Q: What does r2SCAN+rVV10 give for the 119Sn nuclear gamma resonance (NGR) spectrum of Pd$_{3}$SnTe in Pmmn?
A: The isomer shift (IS) at the Sn site relative to CaSnO$_{3}$ or SnO$_{2}$ is 1.70 mm/s, the tin quadrupole splitting Δ is 0.59 mm/s, the electric field gradient (EFG) V$_{zz}$ at tin nuclei is -6.96 ×10²¹ V/m² and the η of the EFG at Sn is 0.32.

Q: What does r2SCAN give for the 119Sn nuclear gamma resonance (NGR) spectrum of BaCaZrSnO$_{6}$ in F$\bar{4}$3m?
A: The isomer shift (IS) at the Sn site relative to CaSnO$_{3}$ or SnO$_{2}$ is 0.00 mm/s and the tin quadrupole splitting Δ is 0.00 mm/s.

Q: What does r2SCAN give for the 119Sn nuclear gamma resonance (NGR) spectrum of CuAu$_{4}$Zn$_{2}$Sn in R$\bar{3}$m?
A: The isomer shift (IS) at the Sn site relative to CaSnO$_{3}$ or SnO$_{2}$ is 2.43 mm/s, the tin quadrupole splitting Δ is -0.75 mm/s, the electric field gradient (EFG) V$_{zz}$ at tin nuclei is 9.08 ×10²¹ V/m² and the η of the EFG at Sn is 0.00.

Q: What does r2SCAN+rVV10 give for the 119Sn Mössbauer spectrum of TlSnVBr6 in P312?
A: The isomer shift (IS) at the Sn site relative to CaSnO$_{3}$ or SnO$_{2}$ is 3.39 mm/s, the tin quadrupole splitting Δ is -0.15 mm/s, the electric field gradient (EFG) V$_{zz}$ at tin nuclei is 1.75 ×10²¹ V/m² and the η of the EFG at Sn is 0.00.

Task: estimate the r2SCAN result for the 119Sn nuclear gamma resonance (NGR) spectrum of CaHgSn in P6$_{3}$/mmc.
Answer: isomer shift (IS) at the Sn site relative to CaSnO$_{3}$ or SnO$_{2}$ 1.84 mm/s, tin quadrupole splitting Δ 1.19 mm/s, electric field gradient (EFG) V$_{zz}$ at tin nuclei -14.3 ×10²¹ V/m² and η of the EFG at Sn 0.00

Task: estimate the r2SCAN result for the 119Sn nuclear gamma resonance (NGR) spectrum of Na$_{4}$Zn$_{2}$SnGe in Amm2.
Answer: isomer shift (IS) at the Sn site relative to CaSnO$_{3}$ or SnO$_{2}$ 1.98 mm/s, tin quadrupole splitting Δ -0.26 mm/s, electric field gradient (EFG) V$_{zz}$ at tin nuclei 3.08 ×10²¹ V/m² and η of the EFG at Sn 0.05

Q: What does r2SCAN+rVV10 give for the 119Sn Mössbauer spectrum of Rb2SnI6 in Fm-3m?
A: The isomer shift (IS) at the Sn site relative to CaSnO$_{3}$ or SnO$_{2}$ is 1.43 mm/s and the tin quadrupole splitting Δ is 0.00 mm/s.

Q: What does r2SCAN give for the 119Sn nuclear gamma resonance (NGR) spectrum of La$_{2}$Ga$_{2}$Sn in P4/mbm?
A: The isomer shift (IS) at the Sn site relative to CaSnO$_{3}$ or SnO$_{2}$ is 1.91 mm/s, the tin quadrupole splitting Δ is 1.27 mm/s, the electric field gradient (EFG) V$_{zz}$ at tin nuclei is -15.3 ×10²¹ V/m² and the η of the EFG at Sn is 0.00.

Q: What does r2SCAN give for the 119Sn Mössbauer spectrum of Mn2SnS4 in P2/m?
A: The isomer shift (IS) at the Sn site relative to CaSnO$_{3}$ or SnO$_{2}$ is 3.03 mm/s, the tin quadrupole splitting Δ is -0.23 mm/s, the electric field gradient (EFG) V$_{zz}$ at tin nuclei is 2.59 ×10²¹ V/m² and the η of the EFG at Sn is 0.68.

Task: estimate the r2SCAN result for the 119Sn nuclear gamma resonance (NGR) spectrum of La$_{3}$Rh$_{4}$Sn$_{2}$ in C2/m.
Answer: isomer shift (IS) at the Sn site relative to CaSnO$_{3}$ or SnO$_{2}$ 1.66 mm/s, tin quadrupole splitting Δ -1.04 mm/s, electric field gradient (EFG) V$_{zz}$ at tin nuclei 12.5 ×10²¹ V/m² and η of the EFG at Sn 0.22

Task: estimate the r2SCAN result for the 119Sn Mössbauer spectrum of SrAu11Sn in C2/m.
Answer: isomer shift (IS) at the Sn site relative to CaSnO$_{3}$ or SnO$_{2}$ 1.72 mm/s, tin quadrupole splitting Δ 1.08 mm/s, electric field gradient (EFG) V$_{zz}$ at tin nuclei -12.2 ×10²¹ V/m² and η of the EFG at Sn 0.65

Task: estimate the r2SCAN result for the 119Sn nuclear gamma resonance (NGR) spectrum of Y$_{3}$Zn$_{4}$Sn$_{2}$ in C2/m.
Answer: isomer shift (IS) at the Sn site relative to CaSnO$_{3}$ or SnO$_{2}$ 1.71 mm/s, tin quadrupole splitting Δ 0.52 mm/s, electric field gradient (EFG) V$_{zz}$ at tin nuclei -5.85 ×10²¹ V/m² and η of the EFG at Sn 0.68

Q: What does r2SCAN+rVV10 give for the 119Sn nuclear gamma resonance (NGR) spectrum of Ca$_{8}$SnBi$_{5}$ in I$\bar{4}$?
A: The isomer shift (IS) at the Sn site relative to CaSnO$_{3}$ or SnO$_{2}$ is 2.32 mm/s, the tin quadrupole splitting Δ is -0.29 mm/s, the electric field gradient (EFG) V$_{zz}$ at tin nuclei is 3.51 ×10²¹ V/m² and the η of the EFG at Sn is 0.00.

Q: What does r2SCAN give for the 119Sn nuclear gamma resonance (NGR) spectrum of AuSn in Fddd?
A: The isomer shift (IS) at the Sn site relative to CaSnO$_{3}$ or SnO$_{2}$ is 2.44 mm/s, the tin quadrupole splitting Δ is -0.42 mm/s, the electric field gradient (EFG) V$_{zz}$ at tin nuclei is 4.91 ×10²¹ V/m² and the η of the EFG at Sn is 0.51.

Q: What does r2SCAN+rVV10 give for the 119Sn nuclear gamma resonance (NGR) spectrum of Sr$_{2}$AlSnSe$_{5}$ in Cmc2$_{1}$?
A: The isomer shift (IS) at the Sn site relative to CaSnO$_{3}$ or SnO$_{2}$ is 2.79 mm/s, the tin quadrupole splitting Δ is 0.37 mm/s, the electric field gradient (EFG) V$_{zz}$ at tin nuclei is -4.28 ×10²¹ V/m² and the η of the EFG at Sn is 0.43.

Q: What does r2SCAN give for the 119Sn nuclear gamma resonance (NGR) spectrum of Ti$_{2}$AuSn in I4/mmm?
A: The isomer shift (IS) at the Sn site relative to CaSnO$_{3}$ or SnO$_{2}$ is 1.58 mm/s, the tin quadrupole splitting Δ is 1.39 mm/s, the electric field gradient (EFG) V$_{zz}$ at tin nuclei is -16.8 ×10²¹ V/m² and the η of the EFG at Sn is 0.00.

Q: What does r2SCAN+rVV10 give for the 119Sn nuclear gamma resonance (NGR) spectrum of HgSnAs$_{2}$ in I$\bar{4}$2d?
A: The isomer shift (IS) at the Sn site relative to CaSnO$_{3}$ or SnO$_{2}$ is 1.87 mm/s, the tin quadrupole splitting Δ is 0.01 mm/s and the η of the EFG at Sn is 0.00.

Q: What does r2SCAN give for the 119Sn nuclear gamma resonance (NGR) spectrum of Ni$_{9}$SnSi$_{2}$ in P4/mmm?
A: The isomer shift (IS) at the Sn site relative to CaSnO$_{3}$ or SnO$_{2}$ is 1.45 mm/s, the tin quadrupole splitting Δ is -0.31 mm/s, the electric field gradient (EFG) V$_{zz}$ at tin nuclei is 3.72 ×10²¹ V/m² and the η of the EFG at Sn is 0.00.

Q: What does r2SCAN give for the 119Sn nuclear gamma resonance (NGR) spectrum of Ba$_{2}$In$_{7}$Sn in P$\bar{4}$m2?
A: The isomer shift (IS) at the Sn site relative to CaSnO$_{3}$ or SnO$_{2}$ is 2.42 mm/s, the tin quadrupole splitting Δ is 1.16 mm/s, the electric field gradient (EFG) V$_{zz}$ at tin nuclei is -14.0 ×10²¹ V/m² and the η of the EFG at Sn is 0.00.

Q: What does r2SCAN give for the 119Sn nuclear gamma resonance (NGR) spectrum of Sc$_{4}$SnC$_{2}$Bi in P$\bar{6}$m2?
A: The isomer shift (IS) at the Sn site relative to CaSnO$_{3}$ or SnO$_{2}$ is 2.21 mm/s, the tin quadrupole splitting Δ is 3.04 mm/s, the electric field gradient (EFG) V$_{zz}$ at tin nuclei is -36.6 ×10²¹ V/m² and the η of the EFG at Sn is 0.00.

Task: estimate the r2SCAN result for the 119Sn nuclear gamma resonance (NGR) spectrum of Ti$_{6}$Sn$_{2}$Si in P$\bar{6}$2m.
Answer: isomer shift (IS) at the Sn site relative to CaSnO$_{3}$ or SnO$_{2}$ 1.73 mm/s, tin quadrupole splitting Δ -1.20 mm/s, electric field gradient (EFG) V$_{zz}$ at tin nuclei 14.5 ×10²¹ V/m² and η of the EFG at Sn 0.00

Task: estimate the r2SCAN result for the 119Sn nuclear gamma resonance (NGR) spectrum of Pt$_{2}$CuSn in Pmmn.
Answer: isomer shift (IS) at the Sn site relative to CaSnO$_{3}$ or SnO$_{2}$ 1.17 mm/s, tin quadrupole splitting Δ -0.25 mm/s, electric field gradient (EFG) V$_{zz}$ at tin nuclei 2.82 ×10²¹ V/m² and η of the EFG at Sn 0.75

Q: What does r2SCAN give for the 119Sn Mössbauer spectrum of MgRhPtSn in I-4m2?
A: The isomer shift (IS) at the Sn site relative to CaSnO$_{3}$ or SnO$_{2}$ is 1.29 mm/s, the tin quadrupole splitting Δ is 0.22 mm/s, the electric field gradient (EFG) V$_{zz}$ at tin nuclei is -2.64 ×10²¹ V/m² and the η of the EFG at Sn is 0.00.

Q: What does r2SCAN give for the 119Sn nuclear gamma resonance (NGR) spectrum of KTlSnF$_{6}$ in P$\bar{3}$1c?
A: The isomer shift (IS) at the Sn site relative to CaSnO$_{3}$ or SnO$_{2}$ is -0.24 mm/s, the tin quadrupole splitting Δ is -0.23 mm/s, the electric field gradient (EFG) V$_{zz}$ at tin nuclei is 2.74 ×10²¹ V/m² and the η of the EFG at Sn is 0.00.

Q: What does r2SCAN give for the 119Sn nuclear gamma resonance (NGR) spectrum of GaSn in Pm$\bar{3}$m?
A: The isomer shift (IS) at the Sn site relative to CaSnO$_{3}$ or SnO$_{2}$ is 2.80 mm/s and the tin quadrupole splitting Δ is 0.00 mm/s.

Task: estimate the r2SCAN result for the 119Sn nuclear gamma resonance (NGR) spectrum of Sr$_{6}$Ag$_{5}$Sn in Cmmm.
Answer: isomer shift (IS) at the Sn site relative to CaSnO$_{3}$ or SnO$_{2}$ 1.99 mm/s, tin quadrupole splitting Δ 0.56 mm/s, electric field gradient (EFG) V$_{zz}$ at tin nuclei -6.38 ×10²¹ V/m² and η of the EFG at Sn 0.59

Task: estimate the r2SCAN result for the 119Sn nuclear gamma resonance (NGR) spectrum of La$_{2}$Ni$_{4}$SnAs$_{3}$ in P$\bar{4}$m2.
Answer: isomer shift (IS) at the Sn site relative to CaSnO$_{3}$ or SnO$_{2}$ 1.95 mm/s, tin quadrupole splitting Δ 1.86 mm/s, electric field gradient (EFG) V$_{zz}$ at tin nuclei -22.4 ×10²¹ V/m² and η of the EFG at Sn 0.00

Q: What does r2SCAN+rVV10 give for the 119Sn Mössbauer spectrum of SnBiAsS in Pmm2?
A: The isomer shift (IS) at the Sn site relative to CaSnO$_{3}$ or SnO$_{2}$ is 3.39 mm/s, the tin quadrupole splitting Δ is 1.02 mm/s, the electric field gradient (EFG) V$_{zz}$ at tin nuclei is -12.2 ×10²¹ V/m² and the η of the EFG at Sn is 0.23.

Task: estimate the r2SCAN+rVV10 result for the 119Sn nuclear gamma resonance (NGR) spectrum of Ag$_{2}$HgSnTeSe$_{3}$ in Cm.
Answer: isomer shift (IS) at the Sn site relative to CaSnO$_{3}$ or SnO$_{2}$ 1.79 mm/s, tin quadrupole splitting Δ 0.10 mm/s, electric field gradient (EFG) V$_{zz}$ at tin nuclei -1.24 ×10²¹ V/m² and η of the EFG at Sn 0.30

Q: What does r2SCAN give for the 119Sn nuclear gamma resonance (NGR) spectrum of Au$_{4}$SnSb$_{3}$ in Pm$\bar{3}$m?
A: The isomer shift (IS) at the Sn site relative to CaSnO$_{3}$ or SnO$_{2}$ is 2.51 mm/s and the tin quadrupole splitting Δ is 0.00 mm/s.

Task: estimate the r2SCAN result for the 119Sn nuclear gamma resonance (NGR) spectrum of Ba$_{2}$Pd$_{2}$Sn in C2/c.
Answer: isomer shift (IS) at the Sn site relative to CaSnO$_{3}$ or SnO$_{2}$ 1.86 mm/s, tin quadrupole splitting Δ -0.38 mm/s, electric field gradient (EFG) V$_{zz}$ at tin nuclei 4.23 ×10²¹ V/m² and η of the EFG at Sn 0.67

Task: estimate the r2SCAN result for the 119Sn nuclear gamma resonance (NGR) spectrum of Ag$_{2}$SnBi in P4/mmm.
Answer: isomer shift (IS) at the Sn site relative to CaSnO$_{3}$ or SnO$_{2}$ 2.81 mm/s, tin quadrupole splitting Δ 0.16 mm/s, electric field gradient (EFG) V$_{zz}$ at tin nuclei -1.87 ×10²¹ V/m² and η of the EFG at Sn 0.00